First-principles data

PET-MAD-S 1.6 (machine-learned potential) run on tetragonal Zn4S2SeTe (space group P4mm) finished: unit-cell volume = 159.5 Å³, number of formula units Z = 1, volume per atom = 19.94 Å³
DFT (LDA) run on trigonal SrPb2Te3 (space group P-3m1) finished: unit-cell volume (Z = 1) = 203.3 Å³
SevenNet-0 (machine-learned potential) run on monoclinic Ag2CuAl4 (space group Cm) finished: unit-cell volume = 224.3 Å³, number of atoms in the cell = 14
DFT (r2SCAN) run on tetragonal germanium disulfide (space group P41212) finished: unit-cell volume (12 atoms) = 287.5 Å³
PET-MAD-S 1.6 (machine-learned potential) run on KSnPBr2 (space group P-6m2) finished: unit-cell volume (Z = 1) = 158.9 Å³
MACE-MPA-0 (machine-learned potential) run on rhombohedral Si3Ge3N8 (space group R3) finished: unit-cell volume (hexagonal axes) = 450.5 Å³, number of formula units Z = 3
DFT-PBEsol run on rhombohedral Cs3K2NaP3H3 (space group R3) finished: unit-cell volume (hexagonal axes) = 1038 Å³, number of atoms in the cell = 36, volume per atom = 28.83 Å³
DFT (r2SCAN) run on monoclinic Ga3RhO6 (space group C2/m) finished: unit-cell volume (Z = 4) = 430.8 Å³
DFT (r2SCAN) run on cubic HfAuAl (space group F-43m) finished: unit-cell volume (Z = 4) = 242.7 Å³
DFT (r2SCAN) run on orthorhombic Sr2ZnBi2 (space group Pmmn) finished: unit-cell volume (10 atoms) = 338.9 Å³, volume per atom = 33.89 Å³
EAM (force field) run on tetragonal W3Mo (space group I4/mmm) finished: unit-cell volume = 254.2 Å³, number of formula units Z = 4
DFT (r2SCAN) run on tetragonal CoPd2 (space group P4/nmm) finished: unit-cell volume = 82.08 Å³, number of formula units Z = 2, volume per atom = 13.68 Å³